orthorhombic calcium magnesium tungsten nitride CaMg2WN4 in Pmn21, at 600 K; DFT (r2SCAN); percentage ratio of third-order to harmonic forces under classical thermal sampling: 21; 4ph percentage of the scattering rate of heat-carrying modes: 7; off-diagonal contribution to lattice thermal conductivity in percent: 5
orthorhombic intermetallic La3RhBi in Cmcm; r²SCAN+rVV10; density of electronic states at ε_F: 0.88 per eV per atom